Calculated properties

crystal; symmetry; system; theory; remark; result
Ag2HgGeTe2S2; C2; mobile electrons; r2SCAN + SOC; The undoped crystal's own electrons and holes change the coefficient by 10 μV/K or more up to 10¹⁸ per cm³ at 600 K and up to 10¹⁹ at 900 K, and the second set's often at heavier doping and lower temperature too. Those values hang on the gap, and on giving electrons and holes the same relaxation time. r2SCAN usually makes a gap too narrow. HSE06 gives these bands a gap of 0.75 eV; "thermopower at 900 K for a doping level of 1e+18 cm⁻³ -170 μV/K; thermopower at 900 K for a doping level of 1e+19 cm⁻³ -200 μV/K; thermopower at 900 K for a doping level of 1e+20 cm⁻³ -141 μV/K"
calcium-ferrite-type CaGa2O4; Pnma; electrons; HSE06 + SOC; -; "thermopower at 900 K for a doping level of 1e+18 cm⁻³ -491 μV/K; thermopower at 900 K for a doping level of 1e+19 cm⁻³ -295 μV/K; thermopower at 900 K for a doping level of 1e+20 cm⁻³ -123 μV/K"
ZrSe3; Cmcm; mobile electrons; HSE06 + SOC; -; "thermopower at 900 K for a doping level of 1e+18 cm⁻³ -532 μV/K; thermopower at 900 K for a doping level of 1e+19 cm⁻³ -475 μV/K; thermopower at 900 K for a doping level of 1e+20 cm⁻³ -282 μV/K; thermopower at 900 K for a doping level of 1e+21 cm⁻³ -120 μV/K"
MgInF3; C2/m; mobile electrons; HSE06 + SOC; -; "thermopower at 900 K for a doping level of 1e+18 cm⁻³ -721 μV/K; thermopower at 900 K for a doping level of 1e+19 cm⁻³ -522 μV/K; thermopower at 900 K for a doping level of 1e+20 cm⁻³ -325 μV/K; thermopower at 900 K for a doping level of 1e+21 cm⁻³ -138 μV/K"